Computed values

GaTi$_{15}$O$_{32}$ (space group Cm) | r2SCAN+U (remark: the magnetic order is undecided) | total magnetic moment per formula unit: 1.00 μB
Li4Mn3NiO8 (space group R-3m) | WC (remark: not the ground state) | total magnetic moment per formula unit: 7.05 μB
Ti$_{5}$NbBi$_{2}$ (space group I4/mmm) | r²SCAN | total magnetic moment per formula unit: 0.00 μB
Sr$_{6}$ScGa(BO$_{3}$)$_{6}$ (space group R-3) | r²SCAN | total magnetic moment per formula unit: 0.00 μB
VFeCoAu (space group Pmmm) | LDA (remark: doubtful; another spin order may be lower) | total magnetic moment per formula unit: 0.93 μB
Rh4CoGa5 (space group P4/mmm) | r²SCAN | total magnetic moment per formula unit: 1.08 μB
Be$_{2}$GeO$_{4}$ (space group I-4) | r²SCAN | total magnetic moment per formula unit: 0.00 μB
Na$_{4}$GaTiGe$_{2}$O$_{8}$(PO$_{4}$) (space group Cc) | r²SCAN | total magnetic moment per formula unit: 0.00 μB
KSc$_{2}$InTe$_{4}$ (space group P2/m) | HSEsol | total magnetic moment per formula unit: 0.00 μB
TiWCrC$_{3}$ (space group P3m1) | N12 (remark: another spin order may be lower) | total magnetic moment per formula unit: 1.48 μB
LaReN$_{3}$ (space group R-3c) | optB86b-vdW | total magnetic moment per formula unit: 0.00 μB
Fe$_{2}$IrTcO$_{8}$ (space group P-1) | r²SCAN | total magnetic moment per formula unit: 0.02 μB